Computed values

As4Ga3In2P in I-4m2 by DFT-PBEsol → volume of the unit cell 485.7 Å³, number of atoms in the cell 20